First-principles data

Ag2PS3 (P21/c) by DFT (r2SCAN) → mean Ag Bader volume 21.0 Å^3, mean P Bader volume 11.3 Å^3, mean S Bader volume 25.2 Å^3
GaLa3P (C2/m, monoclinic) by r2SCAN+rVV10 → mean La Bader volume 30.0 Å^3, mean Ga Bader volume 32.8 Å^3, mean P Bader volume 31.5 Å^3
V4Ru4Pt5 (I4/m) by DFT (r2SCAN) → mean V Bader volume 9.4 Å^3, mean Ru Bader volume 15.0 Å^3, mean Pt Bader volume 17.2 Å^3
GaRhCe (Pnma, orthorhombic) by DFT (r2SCAN) → mean Ce Bader volume 20.7 Å^3, mean Rh Bader volume 21.8 Å^3, mean Ga Bader volume 17.0 Å^3
CsKFe2Cl8 (C2/m) by r2SCAN+U+rVV10 → mean Cs Bader volume 38.7 Å^3, mean K Bader volume 22.3 Å^3, mean Fe Bader volume 11.2 Å^3, mean Cl Bader volume 34.2 Å^3
Cu6Pd5Fe (Immm, orthorhombic) by DFT (r2SCAN) → mean Fe Bader volume 11.1 Å^3, mean Pd Bader volume 15.7 Å^3, mean Cu Bader volume 11.3 Å^3
Zr2ON2 (Cc, monoclinic) by DFT (r2SCAN) → mean Zr Bader volume 10.9 Å^3, mean O Bader volume 13.4 Å^3, mean N Bader volume 14.6 Å^3
BaAu6Sb4 (P-6) by DFT (r2SCAN) → mean Ba Bader volume 27.2 Å^3, mean Au Bader volume 24.2 Å^3, mean Sb Bader volume 24.1 Å^3
tetragonal VSmO4 (I4_1/amd, tetragonal) by DFT (r2SCAN) → mean Sm Bader volume 14.8 Å^3, mean V Bader volume 7.5 Å^3, mean O Bader volume 15.5 Å^3
HfNb2Mo (P4/mmm) by DFT (r2SCAN) → mean Hf Bader volume 17.7 Å^3, mean Nb Bader volume 18.4 Å^3, mean Mo Bader volume 18.7 Å^3
V6W5Ru (Immm) by DFT (r2SCAN) → mean V Bader volume 10.0 Å^3, mean W Bader volume 18.5 Å^3, mean Ru Bader volume 18.6 Å^3
InVHfC (P6_3mc, hexagonal) by DFT (r2SCAN) → mean Hf Bader volume 13.9 Å^3, mean V Bader volume 10.6 Å^3, mean In Bader volume 24.8 Å^3, mean C Bader volume 12.8 Å^3
DyAl3B4O12 (R32, rhombohedral) by DFT (r2SCAN) → mean Dy Bader volume 13.3 Å^3, mean Al Bader volume 3.2 Å^3, mean B Bader volume 1.4 Å^3, mean O Bader volume 12.6 Å^3
AcPtBr (P-3m1) by r2SCAN+rVV10 → mean Pt Bader volume 26.7 Å^3, mean Ac Bader volume 25.3 Å^3, mean Br Bader volume 41.9 Å^3
HfLuH4 (P4/mmm, tetragonal) by DFT (r2SCAN) → mean Lu Bader volume 13.9 Å^3, mean Hf Bader volume 14.8 Å^3, mean H Bader volume 6.9 Å^3
Tl2Zn(SO4)2·6H2O (P21/c) by DFT (r2SCAN) → mean Tl Bader volume 30.9 Å^3, mean Zn Bader volume 8.8 Å^3, mean H Bader volume 1.7 Å^3, mean S Bader volume 3.6 Å^3, mean O Bader volume 16.9 Å^3
CrTeS (F-43m) by DFT (r2SCAN) → mean Cr Bader volume 10.2 Å^3, mean Te Bader volume 32.2 Å^3, mean S Bader volume 25.3 Å^3
BaLiB3S6 (Cc, monoclinic) by DFT (r2SCAN) → mean Li Bader volume 4.0 Å^3, mean Ba Bader volume 27.1 Å^3, mean B Bader volume 4.5 Å^3, mean S Bader volume 33.8 Å^3
NbO(N2H6)F5·H2O (Pnma, orthorhombic) by r2SCAN+rVV10 → mean N Bader volume 10.8 Å^3, mean H Bader volume 1.9 Å^3, mean Nb Bader volume 8.9 Å^3, mean O Bader volume 16.2 Å^3, mean F Bader volume 14.8 Å^3
BiIn2Pt3 (Cmcm, orthorhombic) by DFT (r2SCAN) → mean Pt Bader volume 22.9 Å^3, mean In Bader volume 17.8 Å^3, mean Bi Bader volume 22.4 Å^3
MnFeSi2O6 (C2/c) by r2SCAN+U → mean Mn Bader volume 9.8 Å^3, mean Fe Bader volume 11.5 Å^3, mean Si Bader volume 2.8 Å^3, mean O Bader volume 14.7 Å^3
U3CdCs4O12 (Im-3m, cubic) by DFT (r2SCAN) → mean Cs Bader volume 28.1 Å^3, mean Cd Bader volume 16.1 Å^3, mean U Bader volume 14.3 Å^3, mean O Bader volume 14.0 Å^3
C10H18N4O4S3 (P-1) by r2SCAN+rVV10 → mean C Bader volume 8.4 Å^3, mean H Bader volume 6.2 Å^3, mean O Bader volume 14.7 Å^3, mean N Bader volume 12.8 Å^3, mean S Bader volume 23.9 Å^3
PdIrZrSc (F-43m, cubic) by DFT (r2SCAN) → mean Sc Bader volume 10.2 Å^3, mean Zr Bader volume 13.4 Å^3, mean Ir Bader volume 26.4 Å^3, mean Pd Bader volume 20.9 Å^3
ThH2Po (Pmmn, orthorhombic) by DFT (r2SCAN) → mean Th Bader volume 21.2 Å^3, mean H Bader volume 6.9 Å^3, mean Po Bader volume 35.5 Å^3
Sr2Pd6GaSi (C2/m) by DFT (r2SCAN) → mean Sr Bader volume 19.3 Å^3, mean Pd Bader volume 22.8 Å^3, mean Ga Bader volume 16.1 Å^3, mean Si Bader volume 12.8 Å^3
Au2AgMg2 (C2/m, monoclinic) by DFT (r2SCAN) → mean Mg Bader volume 5.9 Å^3, mean Ag Bader volume 21.7 Å^3, mean Au Bader volume 27.0 Å^3
BaTeSe3 (P21/m) by r2SCAN+rVV10 → mean Ba Bader volume 27.9 Å^3, mean Te Bader volume 26.9 Å^3, mean Se Bader volume 34.2 Å^3
BaGa2I6 (R3) by r2SCAN+rVV10 → mean Ba Bader volume 30.2 Å^3, mean Ga Bader volume 17.8 Å^3, mean I Bader volume 53.1 Å^3
Fe11Mo6C5 (C2/m, monoclinic) by DFT (r2SCAN) → mean Mo Bader volume 13.5 Å^3, mean Fe Bader volume 10.8 Å^3, mean C Bader volume 9.3 Å^3
Ga2Au2Mg3 (Cmmm, orthorhombic) by DFT (r2SCAN) → mean Mg Bader volume 6.2 Å^3, mean Au Bader volume 31.1 Å^3, mean Ga Bader volume 22.2 Å^3
NiSr2Ba (Cmcm, orthorhombic) by r2SCAN+rVV10 → mean Ba Bader volume 41.6 Å^3, mean Sr Bader volume 36.4 Å^3, mean Ni Bader volume 43.9 Å^3